Simulation summary

formula & space group & method & remark & result \\
\hline
Mg2GeO4 & Pnma & HSE06 & - & net moment 0.00 μB/formula unit \\
Li4ZnTeO6 & C2/c & HSE06 & - & magnetic moment per formula unit 0.00 μB \\
NbUCsO6 & P2_1/c, monoclinic & r2SCAN & - & total spin moment per formula unit 0.00 μB \\
Co3Ru6Mo & P3m1, trigonal & PBEsol & another spin order may be lower & total magnetic moment per formula unit 3.61 μB \\
TiCrMn2O6 & P1, triclinic & r2SCAN+U & - & magnetic moment 2.0 μB per formula unit \\
Ir7Fe5 & Cmmm, orthorhombic & r2SCAN & - & net moment per formula unit 2.18 μB \\
Ti3CrSe6S2 & C2/m, monoclinic & r2SCAN+rVV10 & the magnetic order is undecided & net moment 0.00 μB/formula unit \\
In2Fe4NaSbO12 & Pmna, orthorhombic & r2SCAN+U & - & net magnetic moment 0.00 μB/formula unit \\
Nb2IrS7 & C2/m & r2SCAN+D4 & - & magnetic moment 0.00 μB per formula unit \\
In3NiMn2 & P4/mmm, tetragonal & MS-B86bl & another spin order may be lower & net magnetic moment 6.63 μB per formula unit \\
Fe4Pd4Ni5 & I4/m & AM05 & another spin order may be lower & total spin moment 16.18 μB/formula unit \\
W18O49 & P2/m & r2SCAN+D3 & - & total spin moment per formula unit 0.00 μB \\